Calculated properties

LiCmPo2 (space group R-3m); HSE06; computed least direct gap 1.61 eV
ScCuS2 (space group No. 156), Zr-for-Sc substitution; r2SCAN with HSE06 band edges; transition level above valence band (+1/0) 1.56 eV; transition level below conduction band (+1/0) 0.33 eV; transition level above valence band (0/-1) 1.84 eV; transition level below conduction band (0/-1) 0.05 eV
Hf5Ge3 (space group P63/mcm); r2SCAN; formation energy -0.74 eV per atom
K3In3RuO8 (space group R-3m); HSE06; computed least direct gap 1.88 eV
IrPt4 (space group R-3m); r2SCAN; states at the Fermi level per eV per atom of its element (Ir 5d) 1.69; states at the Fermi level per eV per atom of its element (Pt 5d) 1.47
Ag2Ga2SSe3 (space group P1); LDA; density of states within about 0.4 eV of the Fermi level 0.172 states/eV per atom
GaSc4C2As (space group No. 187); r2SCAN; permittivity at 633 nm (ε1) -1.4; permittivity at 633 nm (ε2) 14
GdMo5O8 (space group P21/c); r2SCAN+U; bulk modulus 114 GPa
Al (111)/Al2O3 (11−20) (corundum structure); r2SCAN+rVV10; spacing 1.79 Å
PaHg2Cl5 (space group No. 139); HSE06; sizes of the largest moments within atomic spheres (Pa) 0.60 μB
HfP2O7 (space group No. 205); r2SCAN; energy above hull 18 meV/atom; cohesive energy 6.17 eV/atom; density 3.91 g/cm³; formation energy with spin-orbit coupling -2.866 eV/atom [lab value: density = 4.278 g/cm³ (X-ray)]
PdAu7 (space group Fm-3m); PBEsol; density of states within about 0.4 eV of the Fermi level 0.304 states/eV per atom
AlGaO3 (space group No. 160), at 2 GPa; PET-MAD-S 1.6+D3(BJ) (machine-learned potential); mean lattice thermal conductivity at 300 K 6.768 W/(m K); lattice thermal conductivity across the c axis at 300 K 5.998 W/(m K); lattice thermal conductivity along the c axis at 300 K 8.308 W/(m K); mean lattice thermal conductivity at 300 K with a single isotope of each element 6.793 W/(m K)
AcBi3S6 (space group P21/m), S on Bi's site, site 2e at 0.34 0.25 0.9; r2SCAN+rVV10 with HSE06 band edges (remark: further charges may be stable); emission width at 300 K (hole capture at charge -1) 0.35 eV
(101)-oriented Rh5Fe11 surface (space group No. 123); r2SCAN; surface energy 2.38 J/m²
Ru3Y2Ge5 (space group No. 72), free carriers (electrons); HSE06+SOC; Seebeck coefficient at 600 K (doping 1e+18 per cm³) 8 μV/K; Seebeck coefficient at 600 K (doping 1e+19 per cm³) 7 μV/K; Seebeck coefficient at 600 K (doping 1e+20 per cm³) -1 μV/K; Seebeck coefficient at 600 K (doping 1e+21 per cm³) -19 μV/K